* MgZn2-type Re2Dy: r2SCAN meta-GGA (remark: 4f moments left out) total spin moment per formula unit 0.00 μB
* ThCr2Si2-type Fe2HoSi2: DFT (PBEsol) net magnetic moment 4.31 μB per formula unit
* tetragonal Cs4MoO5 (cesium molybdenum oxide) in I4: r2SCAN meta-GGA net magnetic moment 0.00 μB/formula unit
* LiCa2IBr2ClF in P21/m: r²SCAN+rVV10 total magnetic moment per formula unit 0.00 μB
* Y9C in C2221: r2SCAN meta-GGA total spin moment per formula unit 6.49 μB
* cubic Be4TeSe3 in P-43m: r2SCAN meta-GGA net magnetic moment 0.00 μB per formula unit
* Sr2CoSbO6 in I4/mmm: r²SCAN+U magnetic moment 0.00 μB per formula unit
* AlScO3 perovskite in Pnma: r2SCAN meta-GGA magnetic moment 0.00 μB/formula unit
* orthorhombic intermetallic Sc3In5 in Cmmm: r2SCAN meta-GGA magnetic moment per formula unit 0.00 μB
* trigonal Tl2TeO6 in P321: r2SCAN meta-GGA total magnetic moment per formula unit 0.00 μB
* BaCo2Sn2 in C2/c: r2SCAN meta-GGA net magnetic moment 0.00 μB per formula unit
* antiperovskite Ca3GeN: r2SCAN meta-GGA (remark: the magnetic order is undecided) magnetic moment per formula unit 0.56 μB
* orthorhombic MgZnAs4 (magnesium zinc arsenide) in F222: r²SCAN+rVV10 net moment 0.00 μB per formula unit
* double perovskite CrFeBi2O6: r²SCAN+rVV10 net moment 2.0 μB per formula unit
* rhombohedral PdSb6 (palladium antimonide) in R-3: r2SCAN meta-GGA total magnetic moment 0.00 μB/formula unit
* tetragonal intermetallic Mn2Al in I4/mmm: r2SCAN meta-GGA total spin moment 0.00 μB per formula unit
* rhombohedral Ta2CN2 in R-3m: r²SCAN+rVV10 net moment per formula unit 0.00 μB
* monoclinic Ba3B19O7 in P2_1: r2SCAN meta-GGA net magnetic moment per formula unit 0.00 μB
* Fe8Si in I4/mmm: DFT-LDA net moment 0.00 μB/formula unit
* orthorhombic CuTi19N20 (copper titanium nitride) in Imma: r2SCAN meta-GGA total magnetic moment 0.00 μB/formula unit
* InP3 in R-3m: r2SCAN meta-GGA total spin moment 0.00 μB/formula unit
* rhombohedral Zn2Ni3OsO8 (zinc nickel osmium oxide) in R-3m: r2SCAN meta-GGA (remark: the magnetic order is undecided) net moment 0.00 μB per formula unit
* beta-Ga2O3 in C2/m: r2SCAN meta-GGA total magnetic moment per formula unit 0.00 μB
* monoclinic LaMn2TaO6 (lanthanum manganese tantalum oxide) in P2_1: r²SCAN+U total magnetic moment 0.00 μB per formula unit
* orthorhombic SmFe2B2 (samarium iron boride) in Fddd: r2SCAN meta-GGA (remark: 4f moments left out) total spin moment 0.00 μB per formula unit
* monoclinic Ca3Ba3Li8Si4N12 in C2: r²SCAN+rVV10 magnetic moment 0.00 μB per formula unit
* orthorhombic YAsS in Cmce: r²SCAN+rVV10 magnetic moment per formula unit 0.00 μB
* monoclinic intermetallic Pd2SnBi2 in P2_1/m: r²SCAN+rVV10 magnetic moment 0.00 μB/formula unit
* monoclinic BaAl4Se7 (barium aluminum selenide) in Pc: r2SCAN meta-GGA total magnetic moment 0.00 μB/formula unit
* tetragonal CsMgInSb2 (cesium magnesium indium antimonide) in I-4m2: r²SCAN+rVV10 total magnetic moment 0.00 μB per formula unit
* La2Y3Ga4 in P21/c: r2SCAN meta-GGA magnetic moment 0.00 μB/formula unit
* OsSi2 in P4/mmm: r²SCAN+rVV10 net moment per formula unit 0.00 μB